Task: estimate the DFT-r2SCAN result for ReVS3Te in P3m1, no. 156 (remark: another spin order may be lower).
Answer: magnetic moment 1.46 μB per formula unit

Q: What does r2SCAN+rVV10 give for K3Ce3HgSe8 in C2/m?
A: The magnetic moment is 1.00 μB per formula unit.

Task: estimate the DFT-r2SCAN result for ThBi2O3Se2 in P4/nmm, no. 129.
Answer: magnetic moment 0.00 μB per formula unit

Task: estimate the DFT-r2SCAN result for AlCo in R-3m, no. 166 (remark: another spin order may be lower).
Answer: magnetic moment 1.08 μB per formula unit

Task: estimate the DFT-PBE result for CuS8 in P21212, no. 18.
Answer: magnetic moment 0.00 μB per formula unit

Task: estimate the r2SCAN+rVV10 result for Nb3SbTe3 in P63/m.
Answer: magnetic moment 0.00 μB per formula unit

Q: What does DFT-HSE06 give for BiAsO4 in I41/a?
A: The magnetic moment is 0.00 μB per formula unit.

Task: estimate the r2SCAN+rVV10 result for MnLa2KO5 in Immm, no. 71 (remark: another spin order may be lower).
Answer: magnetic moment 4.00 μB per formula unit